[G0W0@r²SCAN] cesium mercury fluoride CsHgF2 (P4/mmm): least direct gap by G0W0 from r2SCAN = 5.12 eV, excess of the least direct gap over the band gap by G0W0 from r2SCAN = 0.60 eV
[G0W0@r²SCAN] AcGaO3 (R-3c): least direct gap by G0W0 from r2SCAN = 5.48 eV, excess of the least direct gap over the band gap by G0W0 from r2SCAN = 0.16 eV